Computed values

| compound | symmetry | case | functional | off-diagonal share of the phonon thermal conductivity at room temperature from r2SCAN Boltzmann transport with one atomic species assigned a different mass [%] | four-phonon contribution to the total scattering rate of heat-carrying phonons at room temperature with one element's mass modified (BTE, r2SCAN) [%] | mean free path above which phonons carry half of the heat at room temperature (Boltzmann transport equation, r²SCAN, altered mass for one element) [nm] | lattice thermal conductivity along the a axis at room temperature from the Boltzmann transport equation in r2SCAN with the atomic mass of one element changed [W/(m K)] | κL along b at room temperature (r2SCAN, phonon BTE, modified mass for one element) [W/(m K)] | c-axis lattice thermal conductivity at room temperature from the Boltzmann transport equation in r2SCAN with the atomic mass of one element altered [W/(m K)] |
|---|---|---|---|---|---|---|---|---|---|
| trigonal BaMg2Sb2 | No. 164 | temperature: 300, mass of: Ba, mass: 24.3 | Boltzmann equation in r2SCAN+rVV10, with Ba's mass set to 24.3 | 1.42 | 5.8 | 51.7 | 7.00 | 7.00 | 5.40 |
| monoclinic Ag2ZnGeTeS3 | No. 8 | temperature: 300, mass of: Ag, mass: 63.5 | Boltzmann equation in r2SCAN, with Ag's mass set to 63.5 | 13.58 | 25.4 | 19.4 | 1.22 | 1.41 | 1.00 |
| BaCa2Sn3Te3O18 | P312 | temperature: 300, mass of: Ba, mass: 226.0 | Boltzmann equation in r2SCAN, with Ba's mass set to 226 | 5.22 | 5.3 | 24.1 | 6.71 | 6.71 | 2.19 |